Calculated properties

| formula | symmetry | theory | result |
|---|---|---|---|
| orthorhombic BaNb₂O₄ | Pmmn | r2SCAN+rVV10 | unit cell volume (28 atoms) 397.0 Å³; volume per atom 14.18 Å³ |
| monoclinic LaFeCo₂ | C2/m | SevenNet-0 (machine-learned potential) | unit cell volume 141.5 Å³; number of atoms in the cell 8 |
| BaRuP | P4/nmm | mBEEF | unit cell volume 164.0 Å³; number of atoms in the cell 6 |
| trigonal Ag₂HfTi₂S₆ | P3̄1m | r2SCAN meta-GGA | unit cell volume 213.7 Å³; number of formula units Z 1; volume per atom 19.43 Å³ |
| orthorhombic TiTaB₂ | Pmc2₁ | DFT (PBEsol) | unit cell volume (8 atoms) 85.84 Å³ |
| tetragonal MgRh₂B₂ | I4/mmm | r2SCAN meta-GGA | unit cell volume 116.0 Å³; number of atoms in the cell 10; volume per atom 11.60 Å³ |
| orthorhombic Ba₂Rh₃Ir₂B₄ | Fmmm | r2SCAN meta-GGA | unit cell volume 666.6 Å³; number of formula units Z 4 |
| HgNb7S16 | P2/c | r2SCAN+rVV10 | unit cell volume (Z = 2) 956.6 Å³ |